Simulation summary

Compound & Case & Functional & Strain energy [meV/atom] & Average in-plane stress (tensile positive) [GPa] \\
\hline
1T-PtTe2 & (0001) in-plane biaxial strain of -1% & PET-OMat-S (machine-learned potential) & 2.266 & -1.381 \\